## palmierite-type Ba₃Nb₂O₈, biaxial ε∥ = -0.5%, (0001) plane
HSE06+BSE results
EB of the lowest-lying direct exciton: 1.231 eV
lowest bright exciton energy: 5.111 eV
index of refraction n at a wavelength of 589 nm accounting for electron-hole attraction: 1.997

## Li₃MoO₃F₃ (No. 146), biaxial ε∥ = -2%, (0001) plane
HSE06+BSE results
EB of the lowest-lying direct exciton: 2.913 eV
lowest bright exciton energy: 4.151 eV
index of refraction n at a wavelength of 589 nm accounting for electron-hole attraction: 1.813